{"compound": "monoclinic CdCu₂GeTeSe₃", "space_group": "Cm, monoclinic", "system": "N_Te defect, defect formation energy minimized over growth conditions", "method": "r2SCAN+rVV10 with HSE06 band edges", "formation energy with Fermi level at valence band top (charge 0) [eV]": 2.92, "formation energy with Fermi level at valence band top (charge -1) [eV]": 2.97}
{"compound": "monoclinic Ga₂Ag₂SeS₃", "space_group": "C2, monoclinic", "system": "v_Ga defect, defect formation energy minimized over growth conditions", "method": "r2SCAN with HSE06 band edges", "formation energy with Fermi level at valence band top (charge -3) [eV]": 5.91}
{"compound": "monoclinic In₂Ag₂TeSe₃", "space_group": "C2, monoclinic", "system": "N_Se defect, Wyckoff position 2b at (0, 0.76, 0.5), most favourable chemical potential limit for the defect", "method": "r2SCAN+rVV10 with HSE06 band edges", "formation energy with Fermi level at valence band top (charge 0) [eV]": 3.65, "formation energy with Fermi level at valence band top (charge -1) [eV]": 3.70}
{"compound": "Al2MoO6", "space_group": "P42/mnm", "system": "F on O's site, site 4f at 0.3 0.3 0, in the growth that favours it most", "method": "r2SCAN with HSE06 band edges", "remark": "further charges may be stable; Its formation energy is below zero at every Fermi level, so either the crystal takes up this defect in bulk, or a competing phase that would limit it isn't listed", "formation energy with Fermi level at valence band top (charge +1) [eV]": -2.03, "formation energy with Fermi level at valence band top (charge 0) [eV]": -0.38}
{"compound": "tetragonal BeCd₃Te₄", "space_group": "I4̄2m, tetragonal", "system": "Ni_Cd defect, 2a site, fractional coordinates 0, 0, 0, growth limit where the defect forms most readily", "method": "r2SCAN+rVV10 with HSE06 band edges", "formation energy with Fermi level at valence band top (charge +2) [eV]": 1.74, "formation energy with Fermi level at valence band top (charge +1) [eV]": 1.06, "formation energy with Fermi level at valence band top (charge 0) [eV]": 0.90, "formation energy with Fermi level at valence band top (charge -1) [eV]": 2.07, "formation energy with Fermi level at valence band top (charge -2) [eV]": 4.49}
{"compound": "rhombohedral AlZnAsSe", "space_group": "R3m, rhombohedral", "system": "O_As defect, defect formation energy minimized over growth conditions", "method": "r2SCAN with HSE06 band edges", "formation energy with Fermi level at valence band top (charge +1) [eV]": 1.33, "formation energy with Fermi level at valence band top (charge -1) [eV]": 4.45}
{"compound": "Cu3VSe4", "space_group": "P-43m", "system": "Cu vacancy, in the growth that favours it most", "method": "r2SCAN with HSE06 band edges", "formation energy with Fermi level at valence band top (charge 0) [eV]": 0.82, "formation energy with Fermi level at valence band top (charge -1) [eV]": 0.99}
{"compound": "α-gallium orthophosphate", "space_group": "P3₁21, trigonal", "system": "Al_Ga defect, defect formation energy minimized over growth conditions", "method": "r2SCAN with HSE06 band edges", "remark": "Its formation energy is below zero at every Fermi level, so either the crystal takes up this defect in bulk, or a competing phase that would limit it isn't listed", "formation energy with Fermi level at valence band top (charge 0) [eV]": -0.12}
{"compound": "Bi12GeO20", "space_group": "I23", "system": "interstitial O, in the growth that favours it most", "method": "r2SCAN with HSE06 band edges", "remark": "further charges may be stable", "formation energy with Fermi level at valence band top (charge +1) [eV]": 1.42, "formation energy with Fermi level at valence band top (charge 0) [eV]": 2.42, "formation energy with Fermi level at valence band top (charge -1) [eV]": 3.82, "formation energy with Fermi level at valence band top (charge -2) [eV]": 5.32}
{"compound": "cubic GaIn₇P₈", "space_group": "F4̄3m, cubic", "system": "P_In defect, 4a site, fractional coordinates 0, 0, 0, growth limit where the defect forms most readily", "method": "r2SCAN+rVV10 with HSE06 band edges", "remark": "further charges may be stable", "formation energy with Fermi level at valence band top (charge +2) [eV]": -0.21, "formation energy with Fermi level at valence band top (charge +1) [eV]": 0.70, "formation energy with Fermi level at valence band top (charge 0) [eV]": 1.86}
{"compound": "monoclinic gallium vanadate", "space_group": "C2/m, monoclinic", "system": "vanadium self-interstitial, defect formation energy minimized over growth conditions", "method": "r2SCAN with HSE06 band edges", "remark": "further charges may be stable", "formation energy with Fermi level at valence band top (charge +3) [eV]": -4.13, "formation energy with Fermi level at valence band top (charge +1) [eV]": 0.85, "formation energy with Fermi level at valence band top (charge 0) [eV]": 3.69, "formation energy with Fermi level at valence band top (charge -1) [eV]": 6.75}
{"compound": "changchengite (IrBiS)", "system": "P_S defect, defect formation energy minimized over growth conditions", "method": "r2SCAN with HSE06 band edges", "formation energy with Fermi level at valence band top (charge 0) [eV]": 1.69, "formation energy with Fermi level at valence band top (charge -1) [eV]": 1.71}
{"compound": "SrSnF6", "space_group": "Fm-3m", "system": "Sb on Sn's site, in the growth that favours it most", "method": "r2SCAN with HSE06 band edges", "formation energy with Fermi level at valence band top (charge +1) [eV]": -4.42, "formation energy with Fermi level at valence band top (charge -1) [eV]": 7.09}
{"compound": "2H-WS2", "space_group": "P63/mmc", "system": "In on W's site, in the growth that favours it most", "method": "r2SCAN+rVV10 with HSE06 band edges", "remark": "further charges may be stable", "formation energy with Fermi level at valence band top (charge +1) [eV]": 4.48, "formation energy with Fermi level at valence band top (charge 0) [eV]": 4.22, "formation energy with Fermi level at valence band top (charge -1) [eV]": 4.66}
{"compound": "double perovskite MoCaSr₂O₆", "system": "Hᵢ defect, defect formation energy minimized over growth conditions", "method": "r2SCAN with HSE06 band edges", "remark": "further charges may be stable", "formation energy with Fermi level at valence band top (charge +1) [eV]": -2.15, "formation energy with Fermi level at valence band top (charge 0) [eV]": 0.94}
{"compound": "orthorhombic AlSr₃P₃", "space_group": "Cmce, orthorhombic", "system": "Fe_Al defect, defect formation energy minimized over growth conditions", "method": "r2SCAN+rVV10 with HSE06 band edges", "formation energy with Fermi level at valence band top (charge +3) [eV]": 0.30, "formation energy with Fermi level at valence band top (charge +2) [eV]": 0.02, "formation energy with Fermi level at valence band top (charge +1) [eV]": 0.02, "formation energy with Fermi level at valence band top (charge 0) [eV]": 0.38, "formation energy with Fermi level at valence band top (charge -1) [eV]": 1.79, "formation energy with Fermi level at valence band top (charge -2) [eV]": 4.04}